First-principles data

monoclinic Ni₃VO₄(AsO₄) (No. 12) by r²SCAN+U -> second-order elastic constant C44 79.7 GPa, second-order elastic constant C55 68.4 GPa, second-order elastic constant C66 69.9 GPa, second-order elastic constant C15 -0.8 GPa, second-order elastic constant C25 -0.3 GPa, second-order elastic constant C35 2.0 GPa
rhombohedral K₃(B₁₂H₁₂)Br (No. 166) by r²SCAN -> second-order elastic constant C11 31.5 GPa, second-order elastic constant C12 12.9 GPa, second-order elastic constant C13 11.8 GPa, second-order elastic constant C33 28.2 GPa, second-order elastic constant C44 15.5 GPa, second-order elastic constant C14 2.9 GPa
monoclinic Ba₅Mo₂O₁₀ (No. 9) by r²SCAN+U -> second-order elastic constant C46 2.6 GPa